Simulation summary

r2SCAN run on LiFe4Al8 in I4/mmm finished: volume of the conventional unit cell (26 atoms) = 372.8 Å³, volume per atom = 14.34 Å³
PBEsol run on cubic TiPdNiAl in F4̄3m finished: volume of the conventional unit cell (16 atoms) = 218.2 Å³, volume per atom = 13.63 Å³
r2SCAN run on tetragonal SrRh₂Ge₂ in I4/mmm finished: volume of the conventional unit cell = 190.8 Å³, number of formula units Z = 2
r2SCAN run on hexagonal Zr₅In₃Se in P6₃/mcm finished: volume of the conventional unit cell (18 atoms) = 396.0 Å³